DFT results

formula & space group & case & functional & remark & result \\
\hline
TmCo₂Ga₃ & P6/mmm & - & DFT (r2SCAN) & - & volume 15.1 Å³ per atom \\
zirconium titanium oxide Zr$_{3}$TiO & Pm$\bar{3}$m, #221 & (110) slab, half a plane of Zr termination above ZrTiO & DFT (r2SCAN) & - & work function 3.07 eV \\
yttrium zinc silicide Y$_{3}$Zn$_{4}$Si$_{2}$ & C2/m, #12 & - & DFT (r2SCAN) & - & resistivity times mean free path along worst axis 46.3 ×10⁻¹⁶ Ω m² \\
film of MoS$_{2}$(0001) (P6$_{3}$/mmc) on ZnSnF$_{6}$(01$\bar{1}$2) (R$\bar{3}$) & - & - & r2SCAN+rVV10 & - & work of separation 0.19 J/m²; shortest distance across 2.98 Å; interface dipole -0.17 eV \\
monoclinic Cu$_{2}$SiS$_{3}$ & Cc, #9 & silicon vacancy & r2SCAN with HSE06 band edges & - & unpaired electrons (charge 0) 0.00; unpaired electrons (charge -2) 2; unpaired electrons (charge -3) 1 \\
CoPSe & Pbca & - & r2SCAN+SOC & The undoped crystal's own electrons and holes change the coefficient by 10 μV/K or more up to 10¹⁹ per cm³ at 900 K, and the second set's often at heavier doping and lower temperature too. Those values hang on the gap, and on giving electrons and holes the same relaxation time. r2SCAN usually makes a gap too narrow & undoped Seebeck coefficient (600 K) 156 μV/K \\
La2HfN2S2 & I4/mmm & - & r2SCAN+SOC & The undoped crystal's own electrons and holes change the coefficient by 10 μV/K or more up to 10¹⁸ per cm³ at 900 K, and the second set's often at heavier doping and lower temperature too. Those values hang on the gap, and on giving electrons and holes the same relaxation time. r2SCAN usually makes a gap too narrow. HSE06 gives these bands a gap of 1.62 eV & undoped Seebeck coefficient (600 K) 38 μV/K; undoped Seebeck coefficient (900 K) 21 μV/K \\
GaAl3P2As2 & R3m & on the lattice of GaAl3P2Sb2 & DFT-PBEsol & - & lowest optical phonon at the zone centre (negative if imaginary) 62.98 cm⁻¹ \\
Ca$_{2}$SnO$_{4}$(010) (Pbam)/CdS(110) (F$\bar{4}$3m) & - & - & r2SCAN+rVV10 with HSE06 band edges & - & valence offset (film less substrate) -1.68 eV; conduction offset (film less substrate) 0.69 eV \\
AgV2(P2O7)2 & P-1 & - & r2SCAN+U & - & elastic constant (C11) 162 GPa; elastic constant (C12) 54.6 GPa; elastic constant (C13) 48.9 GPa; elastic constant (C22) 167 GPa; elastic constant (C23) 78.9 GPa; elastic constant (C33) 110 GPa \\
lithium barium yttrium chloride LiBaYCl$_{6}$ & P$\bar{3}$1c, #163 & - & r2SCAN+rVV10 & - & nearest neighbours (Li–Cl) 2.57 Å; nearest neighbours (Y–Cl) 2.63 Å; nearest neighbours (Ba–Cl) 3.07 Å \\
hafnium tantalum silicide Hf$_{2}$TaSi$_{2}$ & P4/mbm, #127 & - & DFT (r2SCAN) & - & volume 17.1 Å³ per atom \\